{"compound": "Zr24RuW7N48", "space_group": "Cm", "method": "r2SCAN", "remark": "the magnetic order is undecided", "magnetic moment per formula unit [μB]": 2.00}